IrIn2O6 (Pnnm) by HSE06 hybrid DFT => D(E) averaged from about 0.4 eV below to about 0.4 eV above E_F 0.199 states/eV per atom